Simulation summary

Cs2(SH)(SeH) in Pm, no. 6 was studied in derived from HSE06, and from the study of self-trapping (r2SCAN+rVV10, with the carrier's self-interaction removed), with any spin-orbit correction, where its theoretical band gap (including any spin-orbit correction) minus the self-trapped hole level depth equals 1.49 eV.

Within derived from HSE06+D3, and from the study of self-trapping (r2SCAN, with the carrier's self-interaction removed), with any spin-orbit correction, ordered In0.75Al1.25O3 in Ia-3d, no. 230 is found to have a theoretical band gap (including any spin-orbit correction) minus the self-trapped hole level depth of 2.20 eV.